Formula, Symmetry, System, Functional, Remark, Result
MgRh4Ir3, C2/m, -, r2SCAN, -, average atomic basin volume of magnesium from Bader analysis 4.7 Å^3; average atomic basin volume of rhodium from Bader analysis 14.5 Å^3; average atomic basin volume of iridium from Bader analysis 16.6 Å^3
anatase TiO2, -, titanium vacancy, HSE06, the host may rearrange around v_Ti(0), total magnetic moment in charge state 0 2 μB
YCa8(0 0 1) slab, "I4/mmm, #139", slab thickness = 8.2 Å, LDA, -, DOS near E_F (about ±0.2 eV) 1.537 states/eV per atom
Mn2MgSr3O7, "Pmm2, #25", -, r²SCAN+U, -, magnetic polarization J 0.32 T; spin polarization at the Fermi level 68 %
Sr4Ti4O11, Amm2, -, r²SCAN+U, -, crystallographic density D_x 4.93 g/cm3
BiLaO4, "P21/c, #14", -, the RPA on formation and cohesion (on r²SCAN's orbitals), -, ACFDT-RPA formation energy -2.14 eV/atom
Rh5Y4Sr, "P4/mmm, #123", -, r2SCAN, -, V_zz(Sr) -3.98 ×10²¹ V/m²; asymmetry parameter of the electric field gradient at Sr 0.00; Sr quadrupolar coupling constant C_Q (absolute value) 29.3 MHz; highest zero-field quadrupole resonance frequency of the Sr nuclei 4.89 MHz
Ba2Cd2As2O, I4/mmm, -, HSE06, -, lowest q = 0 optical phonon frequency ν_opt (minus sign if imaginary) 29.12 cm^-1
CuRb4F7, "C2/m, #12", -, r2SCAN, -, average QTAIM charge of Rb 0.90 e; average QTAIM charge of Cu 1.72 e; average QTAIM charge of F -0.76 e
In11AuRb8, "R-3c, #167", -, r²SCANh, -, calculated min. direct gap 1.17 eV; crystallographic density D_x 4.40 g/cm3; energy above the lowest-energy combination of other phases -2 meV/atom
AgAuS4, "P2/c, #13", +3% (001) biaxial strain, B1WC, -, calculated minimum direct band gap 1.830 eV
BiCdAg, "C2/m, #12", -, MACE-MPA-0 (machine-learned potential), doubtful: it relaxed to a cell whose proportions differ from the given one's by over 8%, lowest q = 0 optical phonon frequency ν_opt (minus sign if imaginary) 27.32 cm^-1
Au6PdCa, "I4/mmm, #139", -, r2SCAN, -, lowest q = 0 optical phonon frequency ν_opt (minus sign if imaginary) 47.10 cm^-1
Au4Pd4Mn, "I4/mmm, #139", -, r2SCAN, -, interband part of Im ε(ω) at a photon energy of 0.5 eV 34; interband part of Im ε(ω) at a photon energy of 0.75 eV 24; interband part of Im ε(ω) at a photon energy of 1 eV 22; interband part of Im ε(ω) at a photon energy of 1.25 eV 23; interband part of Im ε(ω) at a photon energy of 1.5 eV 23; interband part of Im ε(ω) at a photon energy of 2 eV 17
CoCs2F6(1 1 1) slab, "Fm-3m, #225", NM calculation, r2SCAN, -, γ_surf 0.13 J/m2
BaP2O6, "P212121, #19", electrons, r²SCAN + spin-orbit coupling, -, max. power factor/τ (T = 300 K) 2.9 ×10¹⁰ W/(m K² s); max. power factor/τ (T = 600 K) 8.2 ×10¹⁰ W/(m K² s); max. power factor/τ (T = 900 K) 14 ×10¹⁰ W/(m K² s)
Sr2FrIO6, "R3, #146", -, r²SCAN shifted to the HSE06 gap, -, n_⊥c (λ = 589 nm) 1.80; index of refraction along c at a wavelength of 589 nm 1.79
Pt3SrSi2, "P6/mmm, #191", -, r2SCAN, -, calculated energy gap 0.00 eV
Al2CuTi, "P4/mmm, #123", -, PET-OMat-S (machine-learned potential), -, E_f -0.39 eV/atom
Bi2Sr2S5(1 0 0) slab, "Pnma, #62", -, r²SCAN+rVV10, -, VBM depth below vacuum 5.66 eV
In2MgN2, "R-3m, #166", -, r2SCAN, -, "κ_lat along the a axis at room temperature from the phonon Boltzmann equation in r2SCAN 9.90 W/(m K); r2SCAN lattice thermal conductivity κ_L in the b direction at room temperature from the phonon Boltzmann equation 9.90 W/(m K); c-axis κ_lat at room temperature from first-principles Boltzmann transport (r²SCAN) 9.25 W/(m K); thermal-conductivity-weighted median phonon mean free path at room temperature from r2SCAN BTE calculations 35.0 nm; lattice contribution to the thermal conductivity at room temperature (directional average, single isotope per element, r2SCAN + BTE) 9.71 W/(m K); four-phonon scattering rate of heat-carrying phonons normalized to their total rate at room temperature (Boltzmann equation, r2SCAN functional) 6.8 %"
Y4Cu4Se3STe4, Pm, -, SG4, -, hole eff. mass (directional harmonic avg.) 0.323 mₑ
Ge-I, -, boron on a lattice site adjacent to tin on a lattice site, HSE06, -, "binding energy E_b (Fermi energy at the valence band edge, positive means attraction) 0.14 eV; binding energy E_b (Fermi energy at mid-gap, positive means attraction) 0.14 eV; binding energy E_b (Fermi energy at the conduction band edge, positive means attraction) 0.14 eV; binding energy E_b (neutral pair from neutral constituents, positive means attraction) 0.14 eV"
TiHf5N5, "C2/m, #12", -, r2SCAN, -, spectral width of the hyperbolic regime 0.00 eV; average interband contribution to Im(ε) in the 800–2500 nm range 44